Simulation summary

CuZn(SeO3)2 (P21/c)
functional: r2SCAN meta-GGA
energy above hull (E_hull): 41 meV per atom
cohesive energy Ec: 3.70 eV atom⁻¹
volumetric mass density: 5.44 g cm⁻³

GaScTl2I6 (R3)
functional: r2SCAN+rVV10
energy above hull (E_hull): 72 meV per atom
cohesive energy Ec: 2.95 eV atom⁻¹
volumetric mass density: 5.34 g cm⁻³
ΔHf (incl. SOC): -0.837 eV atom⁻¹

Li4(O2)9 (P21/c)
functional: r2SCAN meta-GGA
energy above hull (E_hull): 93 meV per atom
cohesive energy Ec: 3.09 eV atom⁻¹
volumetric mass density: 1.68 g cm⁻³

C8H6N2 (P212121)
functional: r2SCAN+rVV10
energy above hull (E_hull): 231 meV per atom
cohesive energy Ec: 5.28 eV atom⁻¹
volumetric mass density: 1.44 g cm⁻³

ZrIn2F6 (C2/m)
functional: r2SCAN+rVV10
energy above hull (E_hull): 68 meV per atom
cohesive energy Ec: 4.89 eV atom⁻¹
volumetric mass density: 4.41 g cm⁻³

Fe3O10Te3Cl (P2_1/c)
functional: r2SCAN+U
energy above hull (E_hull): 1 meV per atom
volumetric mass density: 5.03 g cm⁻³
ΔHf (incl. SOC): -1.372 eV atom⁻¹

Np4Sc4O11 (Pm)
functional: r2SCAN+U
energy above hull (E_hull): 56 meV per atom
volumetric mass density: 8.34 g cm⁻³

KLaMgS3 (Pnma)
functional: r2SCAN+rVV10
energy above hull (E_hull): 41 meV per atom
cohesive energy Ec: 4.69 eV atom⁻¹
volumetric mass density: 3.30 g cm⁻³

NiBa3Ge2O8 (P-3m1)
functional: r2SCAN+U
energy above hull (E_hull): 31 meV per atom
volumetric mass density: 5.93 g cm⁻³

Ru3Na2O8 (C2/m)
functional: r2SCAN meta-GGA
energy above hull (E_hull): 55 meV per atom
cohesive energy Ec: 4.67 eV atom⁻¹
volumetric mass density: 4.84 g cm⁻³

Ra2PoSe2 (I4/mmm)
functional: r2SCAN+rVV10
energy above hull (E_hull): 31 meV per atom
cohesive energy Ec: 4.01 eV atom⁻¹
volumetric mass density: 7.24 g cm⁻³
ΔHf (incl. SOC): -1.754 eV atom⁻¹

AgFeZr2F11 (C2/m)
functional: r2SCAN+U
energy above hull (E_hull): 43 meV per atom
volumetric mass density: 4.10 g cm⁻³

Mn2HgRb3Br9 (P-3m1)
functional: r2SCAN+U+rVV10
energy above hull (E_hull): 38 meV per atom
volumetric mass density: 4.54 g cm⁻³
ΔHf (incl. SOC): -1.399 eV atom⁻¹

C12H23N2P (Cmc2_1)
functional: r2SCAN+rVV10
energy above hull (E_hull): 119 meV per atom
cohesive energy Ec: 4.32 eV atom⁻¹
volumetric mass density: 1.14 g cm⁻³

PuUTl2O6 (Fm-3m)
functional: r2SCAN meta-GGA
energy above hull (E_hull): 64 meV per atom
cohesive energy Ec: 5.59 eV atom⁻¹
volumetric mass density: 10.08 g cm⁻³
ΔHf (incl. SOC): -2.606 eV atom⁻¹

C20H16Cl2N4O8Pt (P-1)
functional: r2SCAN+rVV10
energy above hull (E_hull): 545 meV per atom
cohesive energy Ec: 4.81 eV atom⁻¹
volumetric mass density: 2.31 g cm⁻³
ΔHf (incl. SOC): -0.054 eV atom⁻¹

InSc2IO8 (Cmmm)
functional: r2SCAN meta-GGA
energy above hull (E_hull): 0.0 meV per atom
cohesive energy Ec: 4.98 eV atom⁻¹
volumetric mass density: 5.25 g cm⁻³
ΔHf (incl. SOC): -2.105 eV atom⁻¹

PuPb2CaO6 (P2_1/c)
functional: r2SCAN meta-GGA
energy above hull (E_hull): 58 meV per atom
cohesive energy Ec: 5.06 eV atom⁻¹
volumetric mass density: 8.37 g cm⁻³
ΔHf (incl. SOC): -2.252 eV atom⁻¹

C11H10N2 (P-1)
functional: r2SCAN+rVV10
energy above hull (E_hull): 260 meV per atom
cohesive energy Ec: 5.04 eV atom⁻¹
volumetric mass density: 1.33 g cm⁻³

Cd2Ag2KF7 (Imm2)
functional: r2SCAN meta-GGA
energy above hull (E_hull): 76 meV per atom
cohesive energy Ec: 3.30 eV atom⁻¹
volumetric mass density: 5.02 g cm⁻³

RuYKH6 (F-43m)
functional: r2SCAN meta-GGA
energy above hull (E_hull): 0.0 meV per atom
cohesive energy Ec: 3.30 eV atom⁻¹
volumetric mass density: 4.04 g cm⁻³

Cr2ErSmO8 (F222)
functional: r2SCAN+U
remark: 4f levels left out
energy above hull (E_hull): 7 meV per atom
volumetric mass density: 5.70 g cm⁻³
total magnetic moment μ_tot excluding 4f electrons: 2 μB per formula unit

HgSbI3 (R-3)
functional: r2SCAN+rVV10
energy above hull (E_hull): 122 meV per atom
cohesive energy Ec: 1.78 eV atom⁻¹
volumetric mass density: 5.38 g cm⁻³
ΔHf (incl. SOC): -0.170 eV atom⁻¹

NaBC6H3F5 (P21)
functional: r2SCAN+rVV10
energy above hull (E_hull): 727 meV per atom
cohesive energy Ec: 4.80 eV atom⁻¹
volumetric mass density: 1.96 g cm⁻³